DFT results

compound & space group & case & functional & remark & result \\
\hline
HfOS & P2$_{1}$3, cubic & Hf$_\text{i}$ & r²SCAN with HSE06 band edges & further charges may be stable & transition level above valence band (+4/+3) 1.10 eV; transition level below conduction band (+4/+3) 2.91 eV; transition level above valence band (+3/+2) 1.99 eV; transition level below conduction band (+3/+2) 2.02 eV; transition level above valence band (+2/+1) 2.89 eV; transition level below conduction band (+2/+1) 1.12 eV \\
Cu2HgSiTeS3 & Cm & interstitial H & r²SCAN with HSE06 band edges & - & transition level above valence band (+1/-1) 0.81 eV; transition level below conduction band (+1/-1) 0.40 eV \\
Lu$_{2}$WO$_{6}$ & P2/c, monoclinic & Zr$_\text{Lu}$, site 4g at 0.3 0.32 0.92 & HSE06 hybrid DFT & further charges may be stable & transition level above valence band (+1/0) 3.91 eV; transition level below conduction band (+1/0) 0.80 eV \\
Au$_{3}$SbS$_{3}$ & R3c, rhombohedral & V$_\text{Au}$ & HSE06 hybrid DFT & - & transition level above valence band (0/-1) 0.30 eV; transition level below conduction band (0/-1) 1.71 eV \\
monoclinic ZrO$_{2}$ & - & Cl$_\text{O}$ & HSE06 hybrid DFT & the host may rearrange around Cl_O(+3) & transition level above valence band (+3/+1) 0.55 eV; transition level below conduction band (+3/+1) 4.65 eV \\
CuSbS3 & R-3 & Si on Sb's site & r²SCAN+rVV10 with HSE06 band edges & further charges may be stable & transition level above valence band (+1/-1) 0.15 eV; transition level below conduction band (+1/-1) 0.72 eV \\
B1 CdS & - & Cd$_\text{S}$ & r²SCAN with HSE06 band edges & - & transition level above valence band (+2/+1) 1.22 eV; transition level below conduction band (+2/+1) 0.02 eV; transition level above valence band (+1/0) 1.23 eV; transition level below conduction band (+1/0) 0.00 eV \\
rutile TiO$_{2}$ & P4$_{2}$/mnm, tetragonal & Si$_\text{i}$ & HSE06 hybrid DFT & - & transition level above valence band (+4/+3) 3.34 eV; transition level below conduction band (+4/+3) 0.06 eV \\
double perovskite Sr$_{2}$DyNbO$_{6}$ & - & Dy$_\text{Sr}$ & HSE06 hybrid DFT & further charges may be stable; 4f levels left out & transition level above valence band (+1/0) 4.44 eV; transition level below conduction band (+1/0) 0.43 eV \\
LiInMo$_{3}$O$_{8}$ & P3m1, trigonal & V$_\text{Mo}$ & r²SCAN with HSE06 band edges & - & transition level above valence band (-1/-2) 1.92 eV; transition level below conduction band (-1/-2) 0.76 eV \\
InGaZnO$_{4}$ & P2/m, monoclinic & (V$_\text{In}$ + N$_\text{O}$) complex, an ordered alloy & r2SCAN meta-GGA & N_O–v_In(+2) may not be converged & transition level above valence band (+2/+1) 1.18 eV \\
Li5La5Si4N12 & P-4b2 & P on Si's site & r²SCAN with HSE06 band edges & - & transition level above valence band (+1/0) 3.48 eV; transition level below conduction band (+1/0) 0.06 eV \\
Ca4TiN4 & P-1 & Co on Ti's site & HSE06 hybrid DFT & - & transition level above valence band (+2/+1) 0.07 eV; transition level below conduction band (+2/+1) 2.41 eV; transition level above valence band (+1/0) 0.66 eV; transition level below conduction band (+1/0) 1.82 eV; transition level above valence band (0/-1) 1.35 eV; transition level below conduction band (0/-1) 1.14 eV \\
BaCu$_{2}$SnS$_{4}$ & P3$_{1}$21, trigonal & N$_\text{S}$, site 6c at 0.11 0.77 0.5 & HSE06 hybrid DFT & - & transition level above valence band (0/-1) 0.57 eV; transition level below conduction band (0/-1) 1.03 eV \\
SrAl$_{2}$GeO$_{6}$ & C2/c, monoclinic & N$_\text{O}$, site 8f at 0.14 0.21 0.7 & HSE06 hybrid DFT & - & transition level above valence band (+1/0) 1.09 eV; transition level below conduction band (+1/0) 4.53 eV; transition level above valence band (0/-1) 2.72 eV; transition level below conduction band (0/-1) 2.89 eV \\
Cu$_{2}$HgGeSeS$_{3}$ & Cm, monoclinic & F$_\text{Se}$ & r²SCAN with HSE06 band edges & further charges may be stable & transition level above valence band (+1/-1) 0.87 eV; transition level below conduction band (+1/-1) 0.07 eV \\
amorphous lanthanum-hafnium-oxygen (18.2 at.% La, 18.2 at.% Hf and 63.6 at.% O) & - & N$_\text{i}$, mean over sites & r2SCAN meta-GGA & the same calculation in HSE06 failed its lab check; a learned potential made the glass & transition level above valence band (+1/0) 1.64 eV; transition level above valence band (0/-1) 1.70 eV; transition level above valence band (-1/-2) 2.34 eV; transition level above valence band (-2/-3) 1.69 eV; transition level above valence band (+1/-1) 1.67 eV; transition level above valence band (-1/-3) 2.01 eV \\
BaZr(BO$_{3}$)$_{2}$ & R-3, rhombohedral & V$_\text{O}$ & HSE06 hybrid DFT & further charges may be stable & transition level above valence band (+2/0) 3.38 eV; transition level below conduction band (+2/0) 2.68 eV; transition level above valence band (0/-1) 5.28 eV; transition level below conduction band (0/-1) 0.78 eV; transition level above valence band (-1/-2) 5.80 eV; transition level below conduction band (-1/-2) 0.26 eV \\
Li$_{4}$Ca$_{2}$MgSi$_{2}$N$_{6}$ & C2/m, monoclinic & V$_\text{Li}$ & r²SCAN with HSE06 band edges & further charges may be stable & transition level above valence band (0/-1) 0.76 eV; transition level below conduction band (0/-1) 3.83 eV \\
Pb5ZrTi4O15 & Cmm2 & Zr vacancy & r²SCAN with HSE06 band edges & further charges may be stable & transition level above valence band (+3/0) 0.28 eV; transition level below conduction band (+3/0) 2.93 eV; transition level above valence band (0/-4) 0.51 eV; transition level below conduction band (0/-4) 2.69 eV \\
rock-salt CaSe & - & Y$_\text{Ca}$ & r²SCAN+rVV10 with HSE06 band edges & - & transition level above valence band (+1/0) 2.92 eV; transition level below conduction band (+1/0) 0.05 eV \\
amorphous strontium-titanium-oxygen (20 at.% Sr, 20 at.% Ti and 60 at.% O) & - & F$_\text{i}$, mean over sites & HSE06 hybrid DFT & this method failed its lab check; a learned potential made the glass & transition level above valence band (0/-1) 1.09 eV; transition level below conduction band (0/-1) 3.72 eV \\
Hg$_{2}$Ge$_{2}$AsP$_{3}$ & C2, monoclinic & O$_\text{As}$ & r²SCAN with HSE06 band edges & - & transition level above valence band (+1/0) 0.49 eV; transition level below conduction band (+1/0) 0.00 eV \\
Lu2Mo3O12 & Pbcn & Cl on O's site, site 8d at 0.17 0.36 0.21 & r²SCAN with HSE06 band edges & - & transition level above valence band (+1/0) 3.94 eV; transition level below conduction band (+1/0) 1.54 eV \\